Calculated properties

* CdFeC2O6 (space group R-3), no spin: r2SCAN (remark: doubtful: the cells may be in different spin or electronic states, so their differences needn't come from the stated change) energy relative to the ferromagnetically initialized state 901.7 meV per Fe atom